HSE predicts that LaAlWO6 [P312] has a conventional cell volume of 114.8 Å³ and a number of atoms in the cell of 9. HSE06+D3(BJ) gives C6N4 [P21/c] a unit cell volume of 311.9 Å³ and a number of formula units Z of 2. GFN1-xTB (tight binding) predicts that Ga8P7As [F-43m] has a volume of the conventional unit cell (64 atoms) of 1451 Å³. r²SCAN predicts that NaAgSiF6 [Pna21] has a volume of the unit cell (Z = 4) of 458.3 Å³. r²SCAN+rVV10 gives KGdZnS3 [Cmcm] a unit cell volume (24 atoms) of 585.8 Å³. r²SCAN gives CoS [F-43m] a cell volume V (Z = 4) of 141.5 Å³. r²SCAN gives Sc7Hf [Immm] a unit cell volume (16 atoms) of 388.3 Å³. r²SCAN gives Mg3CrO6 [R3] a unit cell volume (hexagonal axes, Z = 3) of 297.6 Å³. GGA-PBEsol predicts that SrCa3Ge2O8 [Pm] has a cell volume (14 atoms) of 170.0 Å³ and a volume per atom of 12.14 Å³. SevenNet-l3i5 (machine-learned potential) predicts that Zr6NiGe2 [P-62m] has a cell volume V (9 atoms) of 179.4 Å³. PET-OMat-S (machine-learned potential) predicts that CoPtPdNi [Pm] has a unit cell volume (8 atoms) of 106.3 Å³. r²SCAN+U gives Cs4Li2Cu5GaF24 [P2/m] a volume of the conventional unit cell of 520.2 Å³, a number of atoms in the cell of 36 and a volume per atom of 14.45 Å³.